Simulation summary

CoNa2Cl6 (P2_1/c)
functional: r²SCAN+U
energy above hull: 101 meV/atom
density: 2.63 g/cm³

C11H12N4O3S (P-1)
functional: r²SCAN+rVV10
energy above hull: 202 meV/atom
cohesive energy: 4.87 eV/atom
density: 1.59 g/cm³

Co2Y2O7 (R-3)
functional: r²SCAN+U
energy above hull: 56 meV/atom
density: 5.70 g/cm³

YSiBO5 (P31)
functional: r2SCAN meta-GGA
energy above hull: 18 meV/atom
cohesive energy: 6.87 eV/atom
density: 4.12 g/cm³

NiSr2TeO6 (P2_1/c)
functional: r²SCAN+U
energy above hull: 0.0 meV/atom
density: 6.11 g/cm³
formation energy with spin-orbit coupling: -2.221 eV/atom
lab value: NiSr2TeO6 (monoclinic distorted perovskite, C2/m): density = 6.15 g/cm³ (X-ray density, X-ray diffraction)

CaAc2ZrO6 (P21/c)
functional: r2SCAN meta-GGA
energy above hull: 0.0 meV/atom
cohesive energy: 6.83 eV/atom
density: 7.40 g/cm³
formation energy with spin-orbit coupling: -3.642 eV/atom

C12H2F8N2 (P2_1/c)
functional: r²SCAN+rVV10
energy above hull: 382 meV/atom
cohesive energy: 5.29 eV/atom
density: 2.08 g/cm³

C18H9F4N3O4 (P-1)
functional: r²SCAN+rVV10
energy above hull: 429 meV/atom
cohesive energy: 5.24 eV/atom
density: 1.69 g/cm³

FeAsTe (P21)
functional: r2SCAN meta-GGA
energy above hull: 78 meV/atom
cohesive energy: 3.31 eV/atom
density: 7.95 g/cm³
formation energy with spin-orbit coupling: -0.033 eV/atom
lab value: FeAsTe (arsenopyrite type, P21/c): density = 7.98 g/cm³ (298 K, X-ray density)

MnNiIO6 (C2/c)
functional: r²SCAN+U
energy above hull: 79 meV/atom
density: 5.79 g/cm³
formation energy with spin-orbit coupling: -0.990 eV/atom

Na3AmCl6 (R3)
functional: r²SCAN+rVV10
energy above hull: 31 meV/atom
cohesive energy: 3.61 eV/atom
density: 3.34 g/cm³
formation energy with spin-orbit coupling: -2.228 eV/atom

NaCoTiSe3 (P21/m)
functional: r2SCAN meta-GGA
energy above hull: 1 meV/atom
cohesive energy: 4.07 eV/atom
density: 4.85 g/cm³

URa2Na2O2S4 (P-1)
functional: r2SCAN meta-GGA
energy above hull: 0.0 meV/atom
cohesive energy: 4.82 eV/atom
density: 5.53 g/cm³
formation energy with spin-orbit coupling: -2.291 eV/atom

C14H8Br2 (C2/c)
functional: r²SCAN+rVV10
energy above hull: 164 meV/atom
cohesive energy: 5.36 eV/atom
density: 2.12 g/cm³

metaboric acid (P2_1/c)
functional: r²SCAN+rVV10
energy above hull: 0.0 meV/atom
cohesive energy: 5.62 eV/atom
density: 2.17 g/cm³
lab value: density = 2.045 g/cm³ (monoclinic, single crystal)

ordered Ga0.25Al0.75N (Pm)
functional: r2SCAN meta-GGA
energy above hull: 4 meV/atom
cohesive energy: 5.48 eV/atom
density: 4.03 g/cm³